Computed values

SCAN+rVV10 predicts that MgAuY2 (#225) has an average volume per atom of 24.0 A^3/atom.